Rb2FeO(PO4) (Cc) by r²SCAN+U => total magnetic moment 0.00 μB/formula unit
LiCa2Tl (Fm-3m) by r2SCAN meta-GGA => net moment per formula unit 0.00 μB
Fe3CoB2 (Fmm2) by r2SCAN meta-GGA => total magnetic moment 8.40 μB per formula unit
Co2TeO3F2 (#62) by r²SCAN+U => total magnetic moment per formula unit 0.00 μB
intermetallic VMnIrNi (#47) by N12 (remark: doubtful) => total magnetic moment 1.18 μB/formula unit
FeOCl·2H2O (#1) by r2SCAN meta-GGA => magnetic moment 0.00 μB per formula unit
Au3Co2NiO6 (C2/m) by r2SCAN meta-GGA (remark: not the ground state) => net magnetic moment 1.21 μB/formula unit
PbCu32Hg15O64 (I-4) by r²SCAN+U (remark: the magnetic order is undecided) => total spin moment 0.78 μB per formula unit